{"compound": "Ti3Co2In", "space_group": "P4/mmm", "method": "r2SCAN", "formation energy [eV per atom]": -0.32}
{"compound": "Sr2Zn3Ga4Al", "space_group": "P-4m2", "method": "r2SCAN", "formation energy [eV per atom]": -0.42}
{"compound": "Ag4PbBi", "space_group": "F-43m", "method": "LDA", "formation energy [eV per atom]": 0.05}
{"compound": "V2IrPt5", "space_group": "Amm2", "method": "r2SCAN", "formation energy [eV per atom]": -0.47}
{"compound": "Cu8MnTa10F60", "space_group": "P-1", "method": "r²SCAN+U", "formation energy [eV per atom]": -3.01}
{"compound": "Sr2PdO3", "space_group": "Immm", "method": "r²SCAN+rVV10", "formation energy [eV per atom]": -2.34}
{"compound": "Sn2Cd2PbSeTe4", "space_group": "Cmmm", "method": "PBEsol", "formation energy [eV per atom]": -0.30}
{"compound": "BaNi2As2", "space_group": "C2/m", "method": "MACE-MPA-0 (machine-learned potential)", "formation energy [eV per atom]": -0.66}
{"compound": "SrPdAu4", "space_group": "P-6m2", "method": "HSE06", "remark": "doubtful: it includes the strain energy of another functional's geometry", "formation energy [eV per atom]": -0.53}
{"compound": "CaNpTiO6", "space_group": "P-31c", "method": "r2SCAN", "formation energy [eV per atom]": -3.24}
{"compound": "ZnSiSbAs", "space_group": "C2", "system": "(3,3) superlattice", "method": "r2SCAN", "formation energy [eV per atom]": -0.12}
{"compound": "La6Ge2Bi3Te", "space_group": "C2/m", "method": "r²SCAN+rVV10", "formation energy [eV per atom]": -1.25}
{"compound": "Zn4Ta2O9", "space_group": "P-1", "method": "r2SCAN", "formation energy [eV per atom]": -2.30}
{"compound": "GaSiPS", "space_group": "P3m1", "method": "r²SCAN+rVV10", "formation energy [eV per atom]": -0.45}
{"compound": "ZrSn3O8", "space_group": "Pmmm", "method": "r²SCAN+D3(BJ)", "formation energy [eV per atom]": -2.36}
{"compound": "Zr4SnTe5", "space_group": "C2/m", "method": "r²SCAN+rVV10", "formation energy [eV per atom]": -0.90}